We ran r2SCAN meta-GGA on NbBiO4 (Cmc21, no. 36) and found that its bulk modulus B is 71 GPa. When Ti2YO5 (Pmmn, no. 59) is calculated with r²SCAN+U (remark: In frozen waves, with the same functional and other k-points, the mode nearest to the one at 781i cm⁻¹ lies at 708i, so that frequency is doubtful; In frozen waves, with the same functional and other k-points, the mode nearest to the one at 108i cm⁻¹ lies at 81i, so that frequency is doubtful; In frozen waves, with the same functional and other k-points, the mode nearest to the one at 69i cm⁻¹ lies at 81i, so that frequency is doubtful), the bulk modulus B is 103 GPa. When Ta3BiO9 (P21/m, no. 11) is calculated with r2SCAN meta-GGA, the bulk modulus B is 117 GPa.